- LiRh (space group P-6m2): DFT (r2SCAN) cell volume (Z = 1) 26.34 Å³, volume per atom 13.17 Å³
- Pb4SSe2Te (space group Pmm2): optB86b-vdW cell volume 239.0 Å³, number of formula units Z 1
- Sc4Mn4SiGe3 (space group Pm): MACE-MPA-0 (machine-learned potential) (remark: not the ground state) cell volume 198.3 Å³, number of formula units Z 1, volume per atom 16.52 Å³
- Zn2CdTe3 (space group Cmc2_1): DFT (r2SCAN) cell volume 736.6 Å³, number of formula units Z 4, volume per atom 30.69 Å³